{"compound": "GeSn2C3", "space_group": "P3m1", "method": "r²SCAN", "unit cell volume (Z = 2) [Å³]": 176.4}
{"compound": "Nb4Au3", "space_group": "P6/mmm", "method": "LDA", "unit cell volume (Z = 1) [Å³]": 119.9}
{"compound": "AgNbO3", "space_group": "R-3", "method": "PBEsol", "unit cell volume (hexagonal axes) [Å³]": 394.6, "number of atoms in the cell": 30, "volume per atom [Å³]": 13.15}
{"compound": "CoIr", "space_group": "P63/mmc", "method": "SevenNet-0 (machine-learned potential)", "remark": "not the ground state", "unit cell volume (4 atoms) [Å³]": 50.93}